Formula, Symmetry, Method, Result
WS3 (tungsten(VI) sulfide), "P6/mmm, No. 191", PET-OMAD-S (machine-learned potential), cell volume V (12 atoms) 323.9 Å³; volume per atom 26.99 Å³
SrAuCd, Pnma, r2SCAN meta-GGA, unit cell volume (Z = 4) 312.8 Å³